DFT results

crystal & symmetry & case & method & remark & calculated band gap E$_g$ [eV] & lab value \\
\hline
TlPu$_2$O$_6$ & P-31m & - & hybrid DFT (HSE06) & - & 1.44 & - \\
CaAg$_2$MgF$_6$ & P2$_1$/c & - & hybrid DFT (HSE06) & - & 4.29 & - \\
SrCu$_2$As$_2$ & - & slab cut parallel to the (100) plane, ≈11-Å-thick layer with the outermost Cu substituted by Ni, indices in the ordered crystal's lattice basis & hybrid DFT (HSE06) & - & 0.00 & - \\
HfZrTi6N8 & Fmmm & - & mBEEF & - & 0.00 & - \\
CaSiTeO$_6$ & P312 & - & hybrid DFT (HSE06) & - & 5.47 & - \\
Co$_3$O$_2$F$_4$ & P-1 & - & hybrid DFT (HSE06) & - & 1.98 & - \\
AgCu$_3$F$_7$ & P-1 & - & DFT (r2SCAN) & - & 0.97 & - \\
copper aluminum sulfide (CuAlS$_2$) & P6$_3$/mmc & uniaxial strain ε = -1.2% along [11-20] & r2SCANh & - & 2.33 & unstrained CuAlS2 (chalcopyrite, I-42d): band gap 3.49 eV (direct) \\
YBiO4 & C2/c & - & DD-r2SCANH with spin-orbit coupling & - & 2.64 & - \\
C$_{26}$H$_{34}$Cl$_2$N$_6$O$_4$ & P-1 & - & hybrid DFT (HSE06) & - & 4.00 & - \\
CaPdTe & P6$_3$mc & - & hybrid DFT (HSE06) & - & 0.23 & - \\
K2SrZn3F12 & R-3m & - & hybrid DFT (HSE06) & - & 0.00 & - \\
AgAl & Pmmn & - & TM & - & 0.00 & - \\
CsGeF3 & R3c & - & DFT (PBEsol) & - & 4.23 & - \\
RbAgCdTe$_2$ & I-4m2 & - & hybrid DFT (HSE06) & - & 1.65 & - \\
NdTbCu$_2$O$_2$Se$_2$ & P4mm & - & hybrid DFT (HSE06) & 4f levels left out & 2.42 & - \\
GaHfSe & P4/nmm & - & hybrid DFT (HSE06) & - & 0.00 & - \\
CuMg$_4$Al$_9$Si$_9$O$_{36}$ & P2 & - & hybrid DFT (HSE06) & - & 4.35 & - \\
lutetium oxybromide (LuOBr) & - & isolated sheet, bilayer, parallel stacking, Br over Lu & HISS+SOC & - & 5.44 & - \\
AcB$_{12}$H$_{12}$ & P31c & - & DFT (r2SCAN) & - & 0.00 & - \\
Ti$_2$S$_2$SeTe & Pm & - & HSE12s & - & 0.00 & - \\
Li$_{18}$Cd$_{11}$Sn$_9$AsHS$_{39}$ & P1 & - & DD-r2SCANH with spin-orbit coupling & - & 3.46 & - \\
δ-yttrium(III) sulfide & - & - & revTPSS & - & 1.53 & band gap 2.58 eV (monoclinic) \\
Ba3P3I2 & Pnma & - & hybrid DFT (HSE06) & - & 0.00 & - \\